DFT results

crystal; theory; unit cell volume (hexagonal axes) [Å³]; number of atoms in the cell
calcite calcium carbonate; DFT-PBE; 379.3; 30